Simulation summary

crystal  space group  theory  result
Lu2RuO6  Pbca  r2SCAN  cell volume V (72 atoms) 873.4 Å³
Ni₆In₄SnBi₃ intermetallic  R3m  r2SCAN  volume of the conventional unit cell (hexagonal axes, 42 atoms) 874.9 Å³; volume per atom 20.83 Å³
CaNi₂Ga intermetallic  R3̄m  r2SCAN  conventional cell volume (hexagonal axes, Z = 3) 214.1 Å³
lanthanum ruthenium silicide (LaRuSi)  P4/nmm  PET-OMat-S (machine-learned potential)  cell volume V 130.4 Å³; number of atoms in the cell 6
LiSbSe₂  C2/c  r2SCAN+rVV10  unit cell volume (16 atoms) 376.6 Å³
barium neptunium hafnium oxide (Ba₂NpHfO₆)  C2/m  r2SCAN  conventional cell volume (Z = 2) 316.2 Å³
scandium aluminum silicide (Sc₂AlSi₂)  C2/c  r2SCAN  cell volume (Z = 4) 348.2 Å³
nickel diselenide (NiSe₂)  Pa3̄  PET-OMAD-S (machine-learned potential)  unit cell volume 198.1 Å³; number of atoms in the cell 12; volume per atom 16.51 Å³
strontium lanthanum iron nitride (SrLa₃FeN₄)  P4/nmm  r2SCAN  volume of the unit cell 330.1 Å³; number of formula units Z 2
UB6O12  Pc  r2SCAN  unit cell volume (38 atoms) 475.8 Å³
CaCu4Tl  F-43m  PBEsol+D3(BJ)  unit cell volume (24 atoms) 352.1 Å³
B2 PdCu  Pm-3m  r2SCAN  unit-cell volume 26.46 Å³; number of atoms in the cell 2
Zr₄Fe₂Ni₂Bi₃Sb  C2  PET-OMat-S (machine-learned potential)  volume of the conventional unit cell 480.6 Å³; number of formula units Z 2
magnesium cobalt fluoride (MgCoF₄)  Cmmm  PBEsol  unit cell volume 135.4 Å³; number of formula units Z 2; volume per atom 11.28 Å³
B3 hafnium(III) nitride  -  PBE  unit cell volume (8 atoms) 118.7 Å³
ordered Nb₀.₅Ta₀.₅Mo  Fm3̄m  PBEsol  unit-cell volume (16 atoms) 261.0 Å³; volume per atom 16.31 Å³
MnGa₂ intermetallic  P4/mmm  r2SCAN  unit cell volume 48.93 Å³; number of formula units Z 1
cesium palladium hydride (Cs₃PdH₃)  P4/mmm  r2SCAN+rVV10  unit cell volume 192.8 Å³; number of formula units Z 1
Nb2GaB  Cm  PET-OMat-S (machine-learned potential)  unit-cell volume 123.3 Å³; number of formula units Z 2; volume per atom 15.42 Å³
MgZr₃Ti₂ intermetallic  P4/mmm  r2SCAN  unit cell volume (6 atoms) 127.6 Å³; volume per atom 21.27 Å³
SrTl₂ intermetallic  P6₃/mmc  r2SCAN  unit-cell volume (6 atoms) 189.2 Å³
lithium silver gold oxide (Li₄AgAu₃O₄)  C2/m  SevenNet-l3i5 (machine-learned potential)  unit cell volume (24 atoms) 315.3 Å³; volume per atom 13.14 Å³
cesium tin oxide (Cs₂Sn₂O₃)  R3̄m  r2SCAN0  volume of the conventional unit cell (hexagonal axes, 21 atoms) 540.5 Å³
Ba₂Rh₂Si₃Ge₃  C2  BEEF-vdW  conventional cell volume 416.4 Å³; number of formula units Z 2